Q: What does DFT-r2SCAN give for LaZnIn<sub>2</sub> (Cmcm)?
A: The Fermi-level density of states is 0.47 per eV per atom.